Calculated properties

La2SnCl2 in #164 was studied in r²SCAN+rVV10, where its calculated band gap equals 0.56 eV.
NaFeO2 in Pna21 was studied in r²SCAN+U, where its density equals 3.39 g/cm³. Measurements on it find a density of 3.36 g/cm³ (β, orthorhombic, calculated from X-ray cell).